First-principles data

In the lab, Y2Se3 (Fddd) shows a density of 5.13 g/cm³.
Task: estimate the DFT-HSE06 result for Y2Se3 (space group Fddd).
Answer: computed Eg (direct) 2.21 eV, ρ 4.74 g/cc and energy above the lowest-energy combination of other phases -101 meV/atom

Q: What does HSE06+SOC give for electrons in MgBeSi2As4 (space group I-4)?
A: The Seebeck coefficient at 600 K and a carrier concentration of 1e+18 cm⁻³ is -528 uV/K, the Seebeck coefficient at 600 K and a carrier concentration of 1e+19 cm⁻³ is -337 uV/K, the Seebeck coefficient at 600 K and a carrier concentration of 1e+20 cm⁻³ is -185 uV/K and the Seebeck coefficient at 600 K and a carrier concentration of 1e+21 cm⁻³ is -82 uV/K.

Q: What does PET-OMAD-S (machine-learned potential) give for half-Heusler NbIrGe?
A: The incompressibility is 203 GPa.

Q: What does DFT-r2SCAN give for Ca2SiSe4 (space group Pnma)?
A: The electronic band gap at the r2SCAN level without SOC is 2.88 eV.

Q: What does DFT-r2SCAN give for Na2CuF4 (space group P21/c) (+2.4% biaxial strain in the (010) plane)?
A: The largest local spin magnetic moment μ_spin is 0.755 μB.

Task: estimate the DFT-r2SCAN result for cubic Mn-Pt-Cu-Zn compound MnPtCuZn (space group F-43m).
Answer: Drude plasma energy ħΩ_p 5.14 eV, RMS Fermi velocity 6.65 ×10⁵ m/s and ρ0 × λ 12.7 ×10⁻¹⁶ Ω m²

Q: What does r2SCAN+rVV10 give for PtSO4 (space group Ibam)?
A: The average electron effective mass is 0.65 m_e.

Q: What does BEEF-vdW give for trigonal Nb-V-W compound NbVW (space group P-3m1) (strained +1.8% in shear between [0001] and [1-100])?
A: The DOS near EF (about ±0.2 eV) is 1.167 states/eV per atom, the ΔE vs. the undeformed cell is 0.797 meV/atom and the τ_shear is 0.982 GPa.

Task: estimate the DFT-r2SCAN result for HfNbMn2 (space group I4/mmm).
Answer: maximum spin moment within an atomic sphere 3.49 μB

Task: estimate the RPA@r2SCAN result for rhombohedral HgSiF6 (space group R-3).
Answer: formation energy from the elements -2.67 eV atom⁻¹

Q: What does PET-OMat-S (machine-learned potential) give for monoclinic Ta-V-Pd compound TaVPd10 (space group C2/m)?
A: The lowest optical phonon frequency at Γ (imaginary shown as negative) is 67.02 1/cm.

Q: What does r2SCAN+rVV10 with HSE06 band edges give for a F_S center in monoclinic rubidium actinium bismuth sulfide (Rb3Ac2BiS6) (space group C2/m) (8j position, fractional coordinates 0.23, 0.34, 0.71, at the defect's most favourable allowed chemical potentials)?
A: The midgap formation energy is 1.10 eV.

Q: What does r2SCAN shifted to the HSE06 gap give for orthorhombic La3AtO7 (space group Cmcm)?
A: The absorption threshold for vertical transitions at α = 1 μm⁻¹ is 2.99 eV, the computed energy difference ΔE (absorption onset minus band gap) is 0.09 eV, the absorption threshold for vertical transitions at α = 10 μm⁻¹ is 3.69 eV, the direct-transition absorption coefficient α(589 nm) is 0.00 per μm and the ideal PCE at 0.5 μm absorber thickness (direct transitions only) is 4.4 %.

Q: What does r2SCAN+rVV10 give for monoclinic K2SeS3 (space group P2_1/c)?
A: The E_above_hull is 50 meV/atom, the cohesive energy is 3.07 eV atom⁻¹ and the ρ is 2.29 g/cc.

Task: estimate the DFT (LDA) result for tetragonal palladium cadmium phosphide (Pd5CdP) (space group P4/mmm) (at the lattice parameters of Pd5GaP).
Answer: DOS near EF (about ±0.2 eV) 0.361 states/eV per atom

Q: What does DFT-r2SCAN give for orthorhombic HfZr2NiRh2In3 (space group Amm2)?
A: The spectral reflectance R(λ) at 450 nm is 51 %, the spectral reflectance R(λ) at 550 nm is 55 %, the spectral reflectance R(λ) at 633 nm is 52 % and the spectral reflectance R(λ) at 650 nm is 54 %.

Q: What does r2SCAN+rVV10 give for amorphous La0.77Lu0.23O1.206N0.196 (remark: a learned potential made the glass)?
A: The Cahill-Watson-Pohl minimum thermal conductivity at T = 300 K is 0.66 W/m-K, the Cahill–Pohl κ_min in the high-temperature limit is 0.71 W/m-K, the longitudinal sound velocity is 4.32 km/s and the vT is 2.11 km/s.

Task: estimate the r2SCAN+rVV10 result for BiOCl(001) (P4/nmm) on a W(100) (Im-3m) substrate (remark: carriers leaked into the film; this method missed its lab check).
Answer: film ε∞,zz (z along the surface normal) 4.84

Q: What does DFT-r2SCAN give for triclinic Cs2ScAlC4O12 (space group P-1) (remark: doubtful)?
A: The average electron effective mass is 1.90 m_e.

Task: estimate the r2SCAN+rVV10 result for triclinic C6H11I3N2 (space group P-1).
Answer: electron effective mass along the b axis 0.14 m_e

Task: estimate the DFT (LDA) result for a Bi_Si center in tetragonal CaSiN2 (space group I-42d) (1 out of 16) (remark: doubtful: it includes the strain energy of another functional's geometry).
Answer: substitution energy 7.76 eV

Q: What does r2SCAN+rVV10 shifted to the HSE06 gap give for monoclinic Sb3O4F (space group Cc)?
A: The absorption threshold for vertical transitions at α = 1 μm⁻¹ is 3.75 eV, the computed energy difference ΔE (absorption onset minus band gap) is 0.20 eV, the absorption threshold for vertical transitions at α = 10 μm⁻¹ is 4.27 eV, the direct-transition absorption coefficient α(589 nm) is 0.00 per μm and the ideal PCE at 0.5 μm absorber thickness (direct transitions only) is 0.4 %.

Task: estimate the DFT-r2SCAN result for rhombohedral Sr-Ca-La compound SrCaLa2 (space group R3m).
Answer: computed bandgap energy 0.00 eV

Q: What does r2SCAN+rVV10 give for triclinic C9H7BrCuN3O2 (space group P-1)?
A: The 11 component of the elastic stiffness tensor in Voigt notation is 32.4 GPa, the 12 component of the elastic stiffness tensor in Voigt notation is 18.0 GPa, the 13 component of the elastic stiffness tensor in Voigt notation is 27.6 GPa, the 22 component of the elastic stiffness tensor in Voigt notation is 24.5 GPa, the 23 component of the elastic stiffness tensor in Voigt notation is 27.1 GPa and the 33 component of the elastic stiffness tensor in Voigt notation is 59.8 GPa.